Computed values

Formula  Space group  Case  Theory  Remark  Result
trigonal CrAmTeO6  #163  -  r²SCAN+U  -  modulus of the Cr atomic spin moment with SO coupling 2.42 μB; modulus of the Am atomic spin moment with SO coupling 5.32 μB
monoclinic LaVO4  #14  (102) surface, 2 O (out of LaVO4) termination above LaVO2 (out of LaVO4) and LaVO4, from the bulk band edges  HSE06 hybrid DFT  -  surface ionization energy 8.45 eV
monoclinic CrRhBr6  #5  at a temperature of 300 K  r²SCAN+U+rVV10  -  ω at 50% κph accumulation 40 cm^-1; ω at 90% κph accumulation 104 cm^-1
tetragonal Ti2V2Mn  #139  -  HSE06 hybrid DFT  -  volume per atom 14.1 Å³ per atom
tetragonal Sc5Fe2Ag  #140  -  r2SCAN meta-GGA  -  density of states at the Fermi level 0.87 per eV per atom
trigonal NbW2MoTe8  #156  -  r²SCAN+rVV10  -  stiffness matrix element C33 43.89 GPa; stiffness matrix element C44 17.61 GPa; isotropic Poisson ratio (VRH) 0.207
tetragonal NaRhGeO4  #91  -  HSE06 hybrid DFT  -  theoretical energy band gap 3.79 eV
cubic Ti2C  -  -  r2SCAN meta-GGA  -  F_vib including zero-point energy at 50 K 71 meV atom⁻¹; F_vib including zero-point energy at 100 K 70 meV atom⁻¹; F_vib including zero-point energy at 200 K 63 meV atom⁻¹; F_vib including zero-point energy at 298 K 49 meV atom⁻¹; F_vib including zero-point energy at 600 K -28 meV atom⁻¹; F_vib including zero-point energy at 1000 K -186 meV atom⁻¹
orthorhombic SrNiO3  #62  -  a learned potential, on slabs that it relaxed and DFT didn't  -  area-weighted surface energy of the Wulff shape (MLIP-relaxed slabs, no DFT relaxation) 1.08 J/m²; area fraction of the dominant facet family in the Wulff shape (MLIP-relaxed slabs, no DFT relaxation) 46 %; flatness of the Wulff polyhedron based on surface slabs relaxed only with a machine-learned force field 1.07; elongation of the Wulff construction from slabs optimized with a machine learning interatomic potential but not with DFT 2.12; sphericity Ψ of the Wulff construction from slabs optimized with a machine-learned interatomic potential and not with DFT 0.86
trigonal LaYPt2Si2  #164  -  r2SCAN meta-GGA  metallic, and in good metals electrons carry most of the heat  B/G 2.82; vl 4.42 km/s; transverse wave speed cT 2.17 km/s; average sound speed v_avg 2.43 km/s; Debye temperature θD 262 K; κph,min 0.64 W/m-K
rhombohedral Mn3CrO6  #148  -  r²SCAN+U  -  hole effective mass in the ab plane 6.3 m_0; hole effective mass along [001] 2.7 m_0
R-3m CaCN2(01-12) on F-43m CdTe(110)  -  -  r²SCAN+rVV10  -  work of separation W_sep 0.32 J/m²; smallest cross-interface atomic separation 2.34 Å; interface dipole -0.78 eV
BiCuVO6  P-1  -  r²SCAN+rVV10  the magnetic order is undecided  net magnetic moment μ 0.04 Bohr magnetons per atom
orthorhombic BaMg2O3  #71  conduction electrons  r²SCAN + spin-orbit coupling  -  largest ratio of power factor to scattering time at 300 K 3.7 ×10¹⁰ W/(m K² s); largest ratio of power factor to scattering time at 600 K 12 ×10¹⁰ W/(m K² s); largest ratio of power factor to scattering time at 900 K 24 ×10¹⁰ W/(m K² s)
cubic PtAg3  #221  -  mBEEF  -  volume per atom 16.5 Å³ per atom
VSb(SeO3)4  P21/c  -  r2SCAN meta-GGA  -  magnitude of the Sb quadrupole coupling constant 66.6 MHz; Sb NQR frequency ν_NQR (highest line) 19.6 MHz
monoclinic K3Ac2BiSe6  #12  -  r²SCAN+rVV10  -  main component Vzz of the EFG tensor at Bi -5.28 ×10²¹ V/m²; ηQ(Bi) 0.12; magnitude of the Bi quadrupole coupling constant 53.8 MHz; Bi NQR frequency ν_NQR (highest line) 8.96 MHz; main component Vzz of the EFG tensor at Ac 10.4 ×10²¹ V/m²; ηQ(Ac) 0.04
rhombohedral PdPt2Ag4  #166  -  r2SCAN meta-GGA  -  interband ε2 at 3 eV 8.9; interband ε2 at 5 eV 4.8
InSbO4  P21/c  -  r2SCAN meta-GGA  -  elastic tensor component C46 8.1 GPa
SrMg2UN4  Fmm2  -  r2SCAN meta-GGA  -  net magnetic moment μ 0.00 Bohr magnetons per atom
a-InGaZnO4  -  interstitial B, averaged over sites, EF = E_VBM, μ_B from α-rhombohedral B  r2SCAN meta-GGA  the same calculation in HSE06 failed its lab check; a learned potential made the glass  defect formation energy E_f in the +3 charge state -6.48 eV
tetragonal Nb2Co2GaBi  #122  at a temperature of 600 K  r2SCAN meta-GGA  -  κL along a in a single 100 nm grain 4.8 W/m-K; single-grain lattice thermal conductivity κl (b axis, 100 nm grain) 4.8 W/m-K; c-axis κph within one 100 nm crystallite 3.3 W/m-K
tetragonal TaNi2Al5  #139  -  HSE06 hybrid DFT  -  theoretical energy band gap 0.00 eV
triclinic NiSeO2  #1  -  r²SCAN+U  -  Curie-Weiss temperature θCW -249 K